Calculated properties

Task: estimate the r²SCAN result for Fe1 Ga2 Y8 (space group C2/m, monoclinic).
Answer: unit-cell volume 579.2 Å³ and number of formula units Z 2